DFT-PBEsol run on CHf4N2 in I-4m2 finished: formation energy = -1.4 eV per atom
MACE-MPA-0+D3(BJ) (machine-learned potential) run on Ag2GaInO4 in P-3m1 finished: formation energy = -1.3 eV per atom
DFT-r2SCAN run on Ag8Ca3Sn in R3m finished: formation energy = -0.2 eV per atom
r2SCAN+rVV10 run on K3Ce3HfSe8 in R-3m finished: formation energy = -1.9 eV per atom
DFT (LDA) run on sulvanite-type Cu3NbS4 (remark: doubtful: it includes the strain energy of another functional's geometry) finished: formation energy = -0.7 eV per atom
PET-OMAD-S (machine-learned potential) run on Cd3S2SeTe3Zn3 in Pm finished: formation energy = -0.5 eV per atom
r2SCAN+rVV10 run on GdPSSe3 in P-1 finished: formation energy = -1.0 eV per atom
DFT-HSE06 run on Cs2H6KRh in Fm-3m finished: formation energy = -0.4 eV per atom
MACE-MPA-0 (machine-learned potential) run on AsTiW in P-62m finished: formation energy = -0.4 eV per atom
DFT-r2SCAN run on Pd8ScTi2 in C2/m finished: formation energy = -0.7 eV per atom
DFT-r2SCAN run on CoNi4PdPt2Si4 in Amm2 finished: formation energy = -0.6 eV per atom
DFT-r2SCAN run on Hf4Ti2Al3C3 in C2/c finished: formation energy = -0.8 eV per atom
DFT-PBEsol run on HfTiIr2Ni4Ge4 in I4mm finished: formation energy = -0.4 eV per atom
r2SCAN+rVV10 run on H2O3Si2 in R-3 finished: formation energy = -1.9 eV per atom
DFT-PBEsol run on CGa2V3 in P4132 finished: formation energy = -0.5 eV per atom
DFT-r2SCAN run on Zr4Te3Se5 in Pm finished: formation energy = -1.3 eV per atom
rSCAN run on Sn5Ge2Si3 in Imm2 (remark: doubtful: it includes the strain energy of another functional's geometry) finished: formation energy = 0.1 eV per atom
r2SCAN+rVV10 run on Y2Cu2Ga in Cmmm finished: formation energy = -0.4 eV per atom
DFT-r2SCAN run on BrInO4Sb2 in P4/mmm finished: formation energy = -1.4 eV per atom
DFT-r2SCAN run on GeRh2Y in I4/mmm finished: formation energy = -0.7 eV per atom
r2SCAN+rVV10 run on F12S2Si in P-3 finished: formation energy = -2.3 eV per atom
r2SCAN+U run on Na4NiO6Rh in C2 finished: formation energy = -1.4 eV per atom
r2SCAN+rVV10 run on AlCCr2 in R3m finished: formation energy = -0.1 eV per atom
r2SCAN+U run on Ba2F11V2 in P32 finished: formation energy = -3.5 eV per atom